Computed values

Compound, Space group, Method, Result
TaNbP2, P4/mmm, DFT-PBEsol, conventional cell volume 63.18 Å³; number of formula units Z 1
Pt8Sb, P-3m1, DFT-r2SCAN, unit cell volume (Z = 4) 570.6 Å³
In5Al3P4As4, Cm, PBE+D3(BJ), unit cell volume (32 atoms) 797.2 Å³
Zr3NiO, Cmcm, DFT-r2SCAN, volume of the unit cell (Z = 4) 320.6 Å³
HfAg, P4/nmm, optB88-vdW, unit-cell volume 77.76 Å³; number of formula units Z 2
Zr4AuGaN2, P-6m2, DFT (LDA), conventional cell volume (Z = 1) 124.9 Å³; volume per atom 15.62 Å³
CaIrPd, Imma, DFT-r2SCAN, cell volume 218.5 Å³; number of atoms in the cell 12
PtZnSi, F-43m, DFT (LDA), cell volume (Z = 4) 189.1 Å³